crystal	symmetry	system	method	cutoff frequency for 50% of the phonon heat transport [cm^-1]	cutoff frequency for 90% of the phonon heat transport [cm^-1]
Pr2Te4O11	#15	at a temperature of 300 K	DFT-r2SCAN	38	138